Simulation summary

With r²SCAN, we obtain for tetragonal LaRu2As2 in P4/nmm an absorptive part of the interband relative permittivity at 3 eV of 11 and an absorptive part of the interband relative permittivity at 5 eV of 10.